DFT results

compound & symmetry & method & result \\
\hline
diphosphorus pentoxide & C2/c, #15 & DFT-PBEsol & unit cell volume 294.1 Å³; number of atoms in the cell 28; volume per atom 10.50 Å³ \\
Co3NiSi4 & R3 & GFN1-xTB (tight binding) & unit cell volume (hexagonal axes, Z = 3) 280.6 Å³; volume per atom 11.69 Å³ \\